First-principles data

formula	space group	method	result
LiCa2NpO6	#146	r²SCAN	E_above_hull 81 meV atom⁻¹; cohesive energy per atom 5.62 eV per atom; ρ_calc 5.31 g cm⁻³; spin-orbit-corrected formation energy per atom -2.946 eV per atom
Ti2TaMo2	#166	r2SCAN+rVV10	negative of the reaction energy for F2 uptake 10.00 eV per molecule